Simulation summary

At the GGA-PBEsol level, orthorhombic MnFePtNi [Pmmm] shows a unit cell dimension a of 3.643 angstrom, a lattice parameter b of 3.666 angstrom, a unit-cell parameter c of 3.692 angstrom, a density of 12.28 g cm⁻³, a nearest-neighbor distance averaged over all atoms of 2.584 angstrom and a shortest Pt–neighbor distance in the first coordination shell of 2.584 angstrom.
At the r²SCAN level, Pb substituting for In in NaInSe2 [R-3m] (1 in 7) shows a unit cell dimension a of 4.024 angstrom, a unit-cell parameter c of 20.90 angstrom, a ⟨dNN⟩ (dopant site, 6-fold coordination) of 2.919 angstrom and a volume change per atom of 1.668 %.